Simulation summary

KLiTe [P4/nmm] | DFT-PBEsol | entropy at 298.15 K 113.64 J/(mol K)
AlBNP [No. 156] | PET-OMAD-S (machine-learned potential) | entropy at 298.15 K 47.00 J/(mol K)
YScGaN₃ [No. 156] | PET-OMAD-S (machine-learned potential) | entropy at 298.15 K 119.10 J/(mol K)
ordered GaP₀.₅Sb₀.₅ [No. 115] | DFT-PBEsol | entropy at 298.15 K 65.74 J/(mol K)